First-principles data

SnZn2HgS4 (space group P-42m, no. 111) was studied in DFT-PBEsol, where its volume of the unit cell equals 189.0 Å³, its number of atoms in the cell equals 8 and its volume per atom equals 23.62 Å³.
InGaS2 (space group P-3m1) was studied in PBE+D3(BJ), where its volume of the unit cell equals 190.8 Å³ and its number of formula units Z equals 2.
Li4MgRh2Ge (space group P-4m2) was studied in DFT-r2SCAN, where its volume of the unit cell equals 111.4 Å³, its number of formula units Z equals 1 and its volume per atom equals 13.92 Å³.
Within rVV10, C10H10Cl2CdN6O2 (space group P-1, no. 2) is found to have a volume of the unit cell of 332.6 Å³, a number of formula units Z of 1 and a volume per atom of 10.73 Å³.